DFT results

At the r2SCAN+U level, trigonal Ni6Fe2O9 [P-31m] shows a calculated density of 6.15 g/cm3 and a signed distance to the hull of all other phases (positive above) of 48 meV per atom.
According to r2SCAN+D4, tetragonal bismuth(III) oxyiodide [P4/nmm] has a net magnetic moment μ of 0.0 μ_B/atom.